luzonite Ga<sub>3</sub>AlAs<sub>4</sub>, conduction-band electrons
functional: HSE06+SOC
maximum S²σ/τ at 300 K: 15 ×10¹⁰ W/(m K² s)
maximum S²σ/τ at 600 K: 52 ×10¹⁰ W/(m K² s)
maximum S²σ/τ at 900 K: 110 ×10¹⁰ W/(m K² s)

Gd6MoO12 in R-3
functional: r²SCAN shifted to the HSE06 gap
refractive index perpendicular to the c axis at 589 nm: 2.23
n<sub>c</sub>(589 nm): 2.18

Ni1 S1 Zr3 in Pnma
functional: DFT (r2SCAN)
g(E<sub>F</sub>): 0.74 per eV per atom

C2 Cs2 F3 K1 O6 Pb2 Po1 Sr1 in P3m1
functional: DFT (r2SCAN)
volume per atom: 21 Å³/atom

F6 Hf1 In2 in P-3m1
functional: r²SCAN+rVV10 shifted to the HSE06 gap
long-wavelength refractive index: 1.97
electronic contribution to the dielectric constant: 3.89
refractive index at 589 nm: 2.25
zero-frequency electronic birefringence Δn(0): 0.452
double refraction for 589 nm light: 0.793
direct optical absorption onset E<sub>onset</sub> at 1 μm⁻¹: 2.59 eV

Ga2 La8 Sn1 in C2/m
functional: DFT (r2SCAN)
La 5d contribution to N(E<sub>F</sub>) in states per eV per La atom: 0.86
La 4f contribution to N(E<sub>F</sub>) in states per eV per La atom: 0.11
Ga 4s contribution to N(E<sub>F</sub>) in states per eV per Ga atom: 0.030
Ga 4p contribution to N(E<sub>F</sub>) in states per eV per Ga atom: 0.26
Sn 5s contribution to N(E<sub>F</sub>) in states per eV per Sn atom: 0.023
Sn 5p contribution to N(E<sub>F</sub>) in states per eV per Sn atom: 0.17

Al3 Se6 Y1 in P-31c
functional: r²SCAN+U ΔSCF, scaled to measurement
estimated position of the lowest-energy 4f–5d absorption of trivalent cerium: 2.86 eV

Mn4 O15 Sr7 in P2<sub>1</sub>/c
functional: r²SCAN+U+rVV10
mass density: 5.29 g cm⁻³
energy relative to competing phases: 0 meV per atom

hexagonal perovskite Ba<sub>5</sub>Ta<sub>4</sub>O<sub>15</sub>, N<sub>O</sub>, crystallographic site 3e, x/a = 0.5, y/b = 0, z/c = 0
functional: r²SCAN with HSE06 band edges
free-to-bound emission linewidth at 300 K (electron capture in charge state 0): 0.68 eV

Au4 Ba2 Ge3 Mg1 in P-4m2
functional: DFT (r2SCAN)
average Bader volume of Ba: 25.6 Å³
average Bader volume of Mg: 7.3 Å³
average Bader volume of Au: 27.9 Å³
average Bader volume of Ge: 20.2 Å³

Ge1 H2 K1 in P1
functional: DFT (r2SCAN)
electron effective mass for density of states calculations: 0.97 m_0
N<sub>C</sub> (300 K): 2.4e+19 cm^-3
spacing of the two lowest CBs: 0.53 eV
hole effective mass: 1.4 m_0
m<sub>dh</sub>*: 2.6 m_0
effective density of states in the valence band at 300 K: 1e+20 cm^-3

As2 Bi1 Sb1 in Pm, Ge<sub>As</sub> (next to 2 Bi and 4 Sb), on 1 of 16 sublattice sites
functional: DFT (r2SCAN)
N(E) within ~0.4 eV of E<sub>F</sub>: 0.154 states/eV per atom

Au1 C1 Mn1 Y2 in P4/mmm
functional: DFT (r2SCAN)
4d orbital population per Y atom (occupied states): 2.1
E<sub>F</sub>-referenced center of mass of the occupied Y 4d partial DOS: -2.45 eV
3d orbital population per Mn atom (occupied states): 5.5
E<sub>F</sub>-referenced center of mass of the occupied Mn 3d partial DOS: -2.88 eV
5d orbital population per Au atom (occupied states): 9.6
E<sub>F</sub>-referenced center of mass of the occupied Au 5d partial DOS: -4.76 eV

CrB-type HfAl in Cmcm, (010) surface, ending in Al over Hf
functional: DFT (r2SCAN)
surface energy σ: 1.9 J m-2

Al1 Ga1 Sb2 in P-4m2, neutral Vac<sub>Sb</sub>, in the antimony-rich limit
functional: r²SCAN+rVV10
formation energy: 3.7 eV

Cu1 Ge1 Sc1 in Pnma
functional: hybrid DFT (HSE06)
calculated bandgap energy: 0.0 eV